First-principles data

r2SCAN+rVV10 predicts that V7Te12 [C2/m, #12] has a net magnetic moment μ of 0.00 Bohr magnetons per atom.

r2SCAN+D3(BJ) predicts that Ta3S2 [I4/mmm] (remark: doubtful: two programs disagree under rVV10) has a c lattice constant of 15.60 Å.